Computed values

Within MACE-MPA-0 (machine-learned potential), elemental iron (Fe) (Fm-3m, #225) is found to have a volume of the conventional unit cell (4 atoms) of 41.18 Å³. Within PET-OMat-S (machine-learned potential), dipotassium tritelluride (K2Te3) (Pnma, #62) is found to have a volume of the conventional unit cell (Z = 4) of 788.8 Å³ and a volume per atom of 39.44 Å³. potassium metatantalate (KTaO3) (P4mm, #99) was studied in SevenNet-l3i5 (machine-learned potential), where its volume of the conventional unit cell equals 65.59 Å³ and its number of atoms in the cell equals 5. UGe3 (Pm-3m, #221) was studied in MACE-MPA-0 (machine-learned potential), where its volume of the conventional unit cell (4 atoms) equals 76.13 Å³ and its volume per atom equals 19.03 Å³. ZnHgTe2 (P3m1, #156) was studied in SevenNet-l3i5 (machine-learned potential), where its volume of the conventional unit cell equals 662.1 Å³, its number of formula units Z equals 5 and its volume per atom equals 33.11 Å³. K2BF6 (Cm, #8) was studied in PET-MAD-S 1.6 (machine-learned potential), where its volume of the conventional unit cell (18 atoms) equals 261.4 Å³. Within r2SCAN+rVV10, ZnSr2SbP (Cmc21, #36) is found to have a volume of the conventional unit cell of 575.2 Å³ and a number of formula units Z of 4. Within LDA, AuI2Cl (P-421m, #113) is found to have a volume of the conventional unit cell (16 atoms) of 489.4 Å³. V2MgS5O (Cm, #8) was studied in PBEsol, where its volume of the conventional unit cell equals 342.7 Å³ and its number of formula units Z equals 2. Within PBE+U, SrEuSiS4 (P21/m, #11) is found to have a volume of the conventional unit cell (14 atoms) of 347.6 Å³ and a volume per atom of 24.83 Å³. RbH2PO4 (I-42d) was studied in PBE, where its volume of the conventional unit cell (32 atoms) equals 440.0 Å³. Within PBEsol, In2CaGe2 (P-3m1, #164) is found to have a volume of the conventional unit cell (Z = 1) of 122.1 Å³.